First-principles data

| Formula | Symmetry | Case | Theory | Remark | Highest power factor over relaxation time (300 K) [×10¹⁰ W/(m K² s)] | Highest power factor over relaxation time (600 K) [×10¹⁰ W/(m K² s)] | Highest power factor over relaxation time (900 K) [×10¹⁰ W/(m K² s)] |
|---|---|---|---|---|---|---|---|
| LuHCl | R-3m | electrons | r2SCAN with spin–orbit coupling | The undoped crystal's own electrons and holes change the coefficient by 10 μV/K or more up to 10²¹ per cm³ at 300 K, up to 10²¹ at 600 K and up to 10²¹ at 900 K, and the second set's often at heavier doping and lower temperature too. Those values hang on the overlap, and on giving electrons and holes the same relaxation time. r2SCAN can close a real gap. HSE06 gives these bands no gap | 3.3 | 9.3 | 15 |
| MgC2S2O6F6 | R-3 | electrons | HSE06 with spin–orbit coupling | - | 4.6 | 11 | 17 |
| Ca2VN3 | C2/c | electrons | r2SCAN with spin–orbit coupling | - | 12 | 21 | 26 |
| Ba2WO5 | Pnma | holes | r2SCAN with spin–orbit coupling | The holes are so heavy that they may hop rather than move in bands, which the calculation assumes | 10 | 12 | 12 |
| layered perovskite Ti3La2K2O10 | - | electrons | r2SCAN with spin–orbit coupling | - | 3.9 | 8.7 | 15 |
| NaScGe2O6 | C2/c | holes | r2SCAN with spin–orbit coupling | - | 11 | 16 | 18 |
| Ta2PdS6 | C2/m | electrons | r2SCAN with spin–orbit coupling | The undoped crystal's own electrons and holes change the coefficient by 10 μV/K or more up to 10²⁰ per cm³ at 300 K, up to 10²⁰ at 600 K and up to 10²¹ at 900 K, and the second set's often at heavier doping and lower temperature too. Those values hang on the overlap, and on giving electrons and holes the same relaxation time. r2SCAN can close a real gap. HSE06 gives these bands a gap of 0.32 eV | 18 | 26 | 30 |
| ZrPtBa2O6 | Fm-3m | holes | r2SCAN with spin–orbit coupling | - | 17 | 29 | 34 |
| InGa7N8 | Cm | electrons | r2SCAN with spin–orbit coupling | - | 1.6 | 4.5 | 8.1 |
| Ta2SrBa3O9 | P6_3/mmc | holes | r2SCAN with spin–orbit coupling | - | 6.2 | 12 | 16 |
| IrNbSi | Pnma | holes | HSE06 with spin–orbit coupling | - | 0.0012 | 0.038 | 0.30 |
| ZrMgN2 | Pnma | electrons | r2SCAN with spin–orbit coupling | - | 7.2 | 17 | 29 |